Computed values

With DFT (r2SCAN), we obtain for GeSi3 (space group P-4m2) a unit cell volume of 82.89 Å³ and a number of formula units Z of 1.